With PBEsol, we obtain for Hf₄TaN₄ (space group I4/m, no. 87) a formation energy of -1.63 eV atom⁻¹.